Simulation summary

r2SCAN meta-GGA predicts that orthorhombic C3 Hf2 Zr1 (Pnma) has an EFG V$_{zz}$ (Zr) of -0.33 ×10²¹ V/m², an asymmetry parameter of the electric field gradient at Zr of 0.13, a magnitude of the Zr quadrupole coupling constant of 1.41 MHz and a highest pure quadrupole resonance frequency of zirconium of 0.421 MHz. r2SCAN meta-GGA gives the (110) face of tetragonal Co4 Cu1 Ga5 (P4/mmm) (d$_{slab}$ = 4.0 Å) a net spin moment of 0.6 μ_B/atom. r2SCAN meta-GGA gives Fe4CoAl (P4/mmm) an unscreened free-carrier plasma energy ħω_p of 5.30 eV, an energy of the lowest plasmon mode of 16.89 eV, a quasi-static Q$_{LSPR}$ (−ε$_{1}$/ε$_{2}$) at 633 nm of 0.15, a solar energy absorption of an opaque layer of 38 %, a T$_{lum}$ (film thickness 10 nm) of 25 % and a hyperbolic bandwidth of 0.00 eV. r2SCAN meta-GGA gives wurtzite BeO (P6$_{3}$mc) (-2.25% uniaxial deformation along [0001]) (remark: without LO-TO splitting) a highest phonon wavenumber at q = 0 (without LO–TO splitting) of 898 1/cm. Experimentally, unstrained BeO (bromellite, P63mc) has a highest zone-centre phonon of 1097 cm⁻¹ (Raman). r2SCAN meta-GGA predicts that monoclinic Bi1 Na3 Pu2 S6 (C2/m) has a ΔE$_{hull}$ of 0.0 meV/atom, a cohesive energy per atom of 4.07 eV atom⁻¹, a calculated density of 5.55 g/cc and a DFT+SOC formation energy of -1.544 eV atom⁻¹. r2SCAN+rVV10 gives hexagonal Na1 Ra1 Sb1 (P$\bar{6}$2m) a nearest-neighbour bond length d(Na–Sb) of 3.31 Å and a nearest-neighbour bond length d(Ra–Sb) of 3.61 Å. r2SCAN meta-GGA predicts that a self-trapped hole polaron in monoclinic Pt2 Si1 Sn1 Ti2 (Pm) (remark: no self-trapped carrier was found) has a polaron stabilization energy of 0.00 eV. r2SCAN meta-GGA predicts that orthorhombic Cu10 Mg1 Y1 (Pmmm) has a Re(ε) at 633 nm of -11 and an optical dielectric constant (imaginary part, 633 nm) of 11. r2SCAN meta-GGA predicts that NaGeNbO5 (C2/c) has a splitting of the top two valence bands of 0.01 eV. r2SCAN meta-GGA predicts that BaPdAuIn (R3m) has a formation energy per atom of -0.7 eV atom⁻¹. r2SCAN, with independent particles gives rhombohedral Ba2 Ir3 O8 (R$\bar{3}$m) (gap: HSE06, wavelength: 248, period: 100, width: 30, height: 150) a film n at 248 nm of 2.45 and a film extinction coefficient at 248 nm of 0.80. r2SCAN meta-GGA predicts that tetragonal As2 Ni4 Ti1 (P4$_{2}$/mnm) has a plasma frequency of 2.90 eV, a √⟨v_F²⟩ of 2.43 ×10⁵ m/s, a product of electrical resistivity ρ and carrier mean free path λ of 15.5 ×10⁻¹⁶ Ω m², a lowest free-carrier plasma energy of 2.56 eV, a largest principal plasma frequency of 3.47 eV and a resistivity × MFP along the best axis of 11.0 ×10⁻¹⁶ Ω m². r2SCAN meta-GGA predicts that monoclinic Ir1 O6 Sr2 Ta1 (C2/m) has a nearest-neighbour bond length d(Ta–O) of 1.97 Å, a nearest-neighbour bond length d(Ir–O) of 2.04 Å and a nearest-neighbour bond length d(Sr–O) of 2.54 Å. r2SCAN+rVV10 shifted to the HSE06 gap predicts that monoclinic Ca1 I4 In2 (C2/m) has a direct absorption onset at α = 1 μm⁻¹ of 3.04 eV, a computed absorption onset energy minus bandgap of 0.17 eV, a direct absorption onset at α = 10 μm⁻¹ of 3.16 eV, a direct contribution to the absorption coefficient at 589 nm of 0.00 per μm and an ideal solar conversion efficiency of a 0.5 micron thick PV cell without phonon-assisted absorption of 3.8 %. DFT-LDA predicts that a (110)-cut slab of Bi1 Ga1 Ge2 (~8 Å thick, outermost Bi replaced by Sn) has a work function of 4.3 eV. r2SCAN meta-GGA gives rhombohedral Cr2 Fe15 Sm2 (R$\bar{3}$m) (remark: 4f moments left out) a volume dependence of the magnetic moment, ∂ln m/∂ln V of 0.60 and a bulk modulus of 133 GPa.